| Compound | Symmetry | Functional | Conventional cell volume [Å³] | Number of atoms in the cell |
|---|---|---|---|---|
| Cu4Sc3GaO8 | P63/mmc | DFT (r2SCAN) | 393.0 | 32 |